Simulation summary

When Co2NiGa (space group P4/mmm) is calculated with PBEsol+DMFT, the electronic specific heat coefficient C$_{el}$/T is 48.28 mJ/(mol K²).
When CuAuSn (space group I4/mmm) is calculated with r²SCAN, the Cv (T = 50 K) is 40.2 J/(mol K), the Cv (T = 100 K) is 61.5 J/(mol K), the Cv (T = 200 K) is 70.8 J/(mol K), the Cv (T = 298 K) is 72.9 J/(mol K), the Cv (T = 600 K) is 74.4 J/(mol K) and the Cv (T = 1000 K) is 74.7 J/(mol K).
We ran r²SCAN on UNp$_2$Pu$_3$N$_6$ (space group C2/m) and found that its convex hull distance ΔE$_{hull}$ is 0.0 meV per atom, its cohesive energy E$_c$ is 5.98 eV/atom, its electronic density of states at the Fermi level N(E$_F$) is 0.63 per eV per atom, its unenhanced Sommerfeld coefficient γ is 17.8 mJ/(mol K²), its mass density is 13.97 g/cm3 and its formation energy E$_f$ calculated with spin–orbit coupling (SOC) is -1.613 eV/atom.
When VMoPt$_4$ (space group P4/mmm) is calculated with r²SCAN, the convex hull distance ΔE$_{hull}$ is 26 meV per atom, the cohesive energy E$_c$ is 5.98 eV/atom, the electronic density of states at the Fermi level N(E$_F$) is 0.63 per eV per atom, the unenhanced Sommerfeld coefficient γ is 8.88 mJ/(mol K²), the mass density is 17.2 g/cm3 and the formation energy E$_f$ calculated with spin–orbit coupling (SOC) is -0.457 eV/atom.
We ran PBEsol+DMFT on a (1 0 0)-oriented surface of PdPtGe (space group I$\bar{4}$m2) (4.0 Å slab) and found that its electronic specific heat coefficient C$_{el}$/T is 3.810 mJ/(mol K²).
When Ba$_4$Nb$_2$TeO$_{12}$ (space group R3m) is calculated with r²SCAN, the Cv (T = 50 K) is 82 J/(mol K), the Cv (T = 100 K) is 190 J/(mol K), the Cv (T = 200 K) is 317 J/(mol K), the Cv (T = 298 K) is 380 J/(mol K), the Cv (T = 600 K) is 445 J/(mol K) and the Cv (T = 1000 K) is 462 J/(mol K).
We ran r²SCAN on BaCaPd (space group P21/m) and found that its convex hull distance ΔE$_{hull}$ is 68 meV per atom, its cohesive energy E$_c$ is 3.17 eV/atom, its electronic density of states at the Fermi level N(E$_F$) is 0.44 per eV per atom, its unenhanced Sommerfeld coefficient γ is 3.12 mJ/(mol K²) and its mass density is 4.57 g/cm3.
When CaCu2Al9 (space group I41/amd) is calculated with r²SCAN, the convex hull distance ΔE$_{hull}$ is 67 meV per atom, the cohesive energy E$_c$ is 3.66 eV/atom, the electronic density of states at the Fermi level N(E$_F$) is 0.39 per eV per atom, the unenhanced Sommerfeld coefficient γ is 10.9 mJ/(mol K²) and the mass density is 3.40 g/cm3.
We ran PBEsol+DMFT on Zr$_2$CoIr$_3$In$_2$ (space group C222) ((010)-plane biaxial strain: +3%) and found that its electronic specific heat coefficient C$_{el}$/T is 26.544 mJ/(mol K²).
When UPu$_6$O$_{12}$ (space group R$\bar{3}$) is calculated with r²SCAN, the convex hull distance ΔE$_{hull}$ is 0.0 meV per atom, the cohesive energy E$_c$ is 6.68 eV/atom, the electronic density of states at the Fermi level N(E$_F$) is 0.90 per eV per atom, the unenhanced Sommerfeld coefficient γ is 40.3 mJ/(mol K²), the mass density is 10.87 g/cm3 and the formation energy E$_f$ calculated with spin–orbit coupling (SOC) is -3.564 eV/atom.
When MnGaAl3 (space group Imma) (+1.5% biaxial strain in the (001) plane) is calculated with PBEsol+DMFT, the electronic specific heat coefficient C$_{el}$/T is 12.055 mJ/(mol K²).
When Sc$_2$RhIrGa$_4$ (space group Amm2) is calculated with r²SCAN, the convex hull distance ΔE$_{hull}$ is 34 meV per atom, the cohesive energy E$_c$ is 4.80 eV/atom, the electronic density of states at the Fermi level N(E$_F$) is 0.56 per eV per atom, the unenhanced Sommerfeld coefficient γ is 10.48 mJ/(mol K²), the mass density is 8.30 g/cm3 and the formation energy E$_f$ calculated with spin–orbit coupling (SOC) is -0.801 eV/atom.
We ran PET-MAD, harmonic, at constant volume, on a structure that the potential relaxed and DFT didn't on YMo$_2$N$_3$ (space group P$\bar{3}$) and found that its harmonic heat capacity at 298 K by a learned potential is 111.6 J/(mol K).
When ScNi$_4$Zn$_2$ (space group I4/mmm) is calculated with r²SCAN, the convex hull distance ΔE$_{hull}$ is 104 meV per atom, the cohesive energy E$_c$ is 3.91 eV/atom, the electronic density of states at the Fermi level N(E$_F$) is 0.66 per eV per atom, the unenhanced Sommerfeld coefficient γ is 10.85 mJ/(mol K²) and the mass density is 7.67 g/cm3.
We ran r²SCAN on Mg$_5$In$_6$Ga (space group Immm) and found that its convex hull distance ΔE$_{hull}$ is 27 meV per atom, its cohesive energy E$_c$ is 2.25 eV/atom, its electronic density of states at the Fermi level N(E$_F$) is 0.36 per eV per atom, its unenhanced Sommerfeld coefficient γ is 10.2 mJ/(mol K²) and its mass density is 5.40 g/cm3.
We ran r²SCAN on Y3Ir8In (space group R3m) and found that its convex hull distance ΔE$_{hull}$ is 32 meV per atom, its cohesive energy E$_c$ is 6.64 eV/atom, its electronic density of states at the Fermi level N(E$_F$) is 0.95 per eV per atom, its unenhanced Sommerfeld coefficient γ is 26.9 mJ/(mol K²), its mass density is 15.05 g/cm3 and its formation energy E$_f$ calculated with spin–orbit coupling (SOC) is -0.669 eV/atom.
We ran PBEsol on ordered Hf$_{0.5}$Zr$_{0.5}$C (space group P4/mmm) and found that its lowest Γ-point phonon frequency excluding acoustic modes (imaginary reported as negative) is 185.3 cm-1, its average linear thermal expansion coefficient at 300 K is 5.419 10⁻⁶/K, its linear thermal expansivity normal to the c-axis at 300 K is 5.399 10⁻⁶/K, its α$_c$ at 300 K is 5.459 10⁻⁶/K, its Grüneisen parameter at 300 K is 1.596 and its heat capacity at 300 K under constant pressure is 37.88 J/(mol K).
We ran PET-OMat, harmonic, on a structure that the potential relaxed and DFT didn't on Y$_2$CoSnO$_6$ (space group Pmc2$_1$) and found that its ω$_{upper}$/ω$_{lower}$ of the lowest phonon gap (MLIP, 1 if none) is 1, its MLIP zero-point energy E$_{ZPE}$ is 57.6 meV per atom and its vibrational contribution to the entropy at T = 298 K (ML potential) is 213 J/(mol K).
When Ca2PdZn3Al4 (space group P-4m2) is calculated with r²SCAN, the convex hull distance ΔE$_{hull}$ is 71 meV per atom, the cohesive energy E$_c$ is 3.11 eV/atom, the electronic density of states at the Fermi level N(E$_F$) is 0.40 per eV per atom, the unenhanced Sommerfeld coefficient γ is 9.3 mJ/(mol K²) and the mass density is 4.27 g/cm3.
When CeRhAs (space group Pnma) is calculated with r²SCAN, the Cv (T = 50 K) is 33.0 J/(mol K), the Cv (T = 100 K) is 55.8 J/(mol K), the Cv (T = 200 K) is 68.7 J/(mol K), the Cv (T = 298 K) is 72.0 J/(mol K), the Cv (T = 600 K) is 74.1 J/(mol K) and the Cv (T = 1000 K) is 74.7 J/(mol K).
We ran r²SCAN on YCuS$_2$ (space group P3m1) and found that its Cv (T = 50 K) is 26.0 J/(mol K), its Cv (T = 100 K) is 57.2 J/(mol K), its Cv (T = 200 K) is 84.0 J/(mol K), its Cv (T = 298 K) is 92.0 J/(mol K), its Cv (T = 600 K) is 97.6 J/(mol K) and its Cv (T = 1000 K) is 99.2 J/(mol K).
When VMn$_4$Co$_{10}$Ga$_5$ (space group R$\bar{3}$m) is calculated with r²SCAN, the convex hull distance ΔE$_{hull}$ is 0.0 meV per atom, the cohesive energy E$_c$ is 4.21 eV/atom, the electronic density of states at the Fermi level N(E$_F$) is 0.48 per eV per atom, the unenhanced Sommerfeld coefficient γ is 22.8 mJ/(mol K²) and the mass density is 8.63 g/cm3.
We ran r²SCAN on YMn9Fe3 (space group C2/m) and found that its convex hull distance ΔE$_{hull}$ is 74 meV per atom, its cohesive energy E$_c$ is 3.59 eV/atom, its electronic density of states at the Fermi level N(E$_F$) is 0.63 per eV per atom, its unenhanced Sommerfeld coefficient γ is 19.5 mJ/(mol K²) and its mass density is 6.59 g/cm3.
We ran r²SCAN on Y4Pt3Ga16 (space group P4/mmm) and found that its convex hull distance ΔE$_{hull}$ is 0.0 meV per atom, its cohesive energy E$_c$ is 4.11 eV/atom, its electronic density of states at the Fermi level N(E$_F$) is 0.22 per eV per atom, its unenhanced Sommerfeld coefficient γ is 11.7 mJ/(mol K²), its mass density is 8.15 g/cm3 and its formation energy E$_f$ calculated with spin–orbit coupling (SOC) is -0.669 eV/atom.
We ran r²SCAN on LiLaTl$_2$ (space group Fm$\bar{3}$m) and found that its convex hull distance ΔE$_{hull}$ is 27 meV per atom, its cohesive energy E$_c$ is 2.86 eV/atom, its electronic density of states at the Fermi level N(E$_F$) is 0.38 per eV per atom, its unenhanced Sommerfeld coefficient γ is 3.60 mJ/(mol K²), its mass density is 8.55 g/cm3 and its formation energy E$_f$ calculated with spin–orbit coupling (SOC) is -0.490 eV/atom.
When ScHfFe$_2$Al$_4$ (space group Pm) is calculated with r²SCAN, the convex hull distance ΔE$_{hull}$ is 101 meV per atom, the cohesive energy E$_c$ is 4.59 eV/atom, the electronic density of states at the Fermi level N(E$_F$) is 0.51 per eV per atom, the unenhanced Sommerfeld coefficient γ is 9.60 mJ/(mol K²), the mass density is 5.71 g/cm3 and the formation energy E$_f$ calculated with spin–orbit coupling (SOC) is -0.328 eV/atom.
We ran r²SCAN on RbNF$_6$ (space group R$\bar{3}$) and found that its phonon contribution to the entropy (T = 50 K) is 40.0 J/(mol K), its phonon contribution to the entropy (T = 100 K) is 85.6 J/(mol K), its phonon contribution to the entropy (T = 200 K) is 158.4 J/(mol K), its phonon contribution to the entropy (T = 298 K) is 216.0 J/(mol K), its phonon contribution to the entropy (T = 600 K) is 338.4 J/(mol K) and its phonon contribution to the entropy (T = 1000 K) is 436.0 J/(mol K).
When CaBe$_2$N$_2$ (space group I4/mcm) is calculated with PET-OMAD-S (machine-learned potential), the lowest Γ-point phonon frequency excluding acoustic modes (imaginary reported as negative) is 149.4 cm-1, the average linear thermal expansion coefficient at 300 K is 10.70 10⁻⁶/K, the linear thermal expansivity normal to the c-axis at 300 K is 2.437 10⁻⁶/K, the α$_c$ at 300 K is 27.21 10⁻⁶/K, the Grüneisen parameter at 300 K is 1.127 and the heat capacity at 300 K under constant pressure is 78.30 J/(mol K).
We ran PET-OMAD-S (machine-learned potential) on MgMoCu$_2$ (space group P4/mmm) and found that its lowest Γ-point phonon frequency excluding acoustic modes (imaginary reported as negative) is 135.9 cm-1, its average linear thermal expansion coefficient at 300 K is 13.53 10⁻⁶/K, its Grüneisen parameter at 300 K is 1.941, its heat capacity at 300 K under constant pressure is 95.24 J/(mol K) and its standard entropy at 298.15 K is 126.80 J/(mol K).
When BaMg$_{10}$Au$_2$ (space group Fmmm) is calculated with r²SCAN, the convex hull distance ΔE$_{hull}$ is 79 meV per atom, the cohesive energy E$_c$ is 2.22 eV/atom, the electronic density of states at the Fermi level N(E$_F$) is 0.52 per eV per atom, the unenhanced Sommerfeld coefficient γ is 16.0 mJ/(mol K²), the mass density is 4.24 g/cm3 and the formation energy E$_f$ calculated with spin–orbit coupling (SOC) is -0.227 eV/atom.
We ran PBEsol+DMFT on CaF2-type NiSi$_2$ ((001)-plane biaxial strain: -1%) and found that its electronic specific heat coefficient C$_{el}$/T is 2.121 mJ/(mol K²).
When Nb$_3$Mn$_2$Fe (space group P4/mmm) is calculated with PBEsol+DMFT, the electronic specific heat coefficient C$_{el}$/T is 17.862 mJ/(mol K²).